Calculated properties

half-Heusler MgNiSb by r2SCAN+rVV10 => shear modulus G 52 GPa, Young's modulus of elasticity 132 GPa
Sn2SbTe (I41/amd) by r2SCAN+rVV10 => shear modulus G 27.7 GPa, Young's modulus of elasticity 70.8 GPa, Poisson's ratio ν 0.28, theoretical density 6.79 g/cm3, bulk modulus (K) 53.0 GPa, universal elastic anisotropy index 2.1
ordered In0.5Al0.5Bi (I-42d, no. 122) by r²SCAN => shear modulus G 21 GPa, Young's modulus of elasticity 54 GPa
Mn5Ti(PO4)6 (P1, no. 1) by r2SCAN+U => shear modulus G 54.0 GPa, Young's modulus of elasticity 142 GPa, Poisson's ratio ν 0.32, theoretical density 3.38 g/cm3, bulk modulus (K) 130 GPa, universal elastic anisotropy index 0.24
Sr3N2 (Ia-3) by r²SCAN => shear modulus G 24 GPa, Young's modulus of elasticity 62 GPa
Ca2RhBi2 (C2/m) by r2SCAN+rVV10 => shear modulus G 22.5 GPa, Young's modulus of elasticity 59.0 GPa, Poisson's ratio ν 0.31, theoretical density 7.51 g/cm3, bulk modulus (K) 50.1 GPa, universal elastic anisotropy index 0.36
TlY2Ta3O12 (P2/c, no. 13) by r²SCAN => shear modulus G 58 GPa, Young's modulus of elasticity 150 GPa
Sn3O2F2 (Cmc21, no. 36) by r2SCAN+rVV10 => shear modulus G 13 GPa, Young's modulus of elasticity 34 GPa